First-principles data

Zr (zirconium) (space group #225)
functional: PET-OMAD-S (machine-learned potential)
elastic constant C11: 77.03 GPa
elastic constant C12: 82.63 GPa
elastic constant C44: 31.81 GPa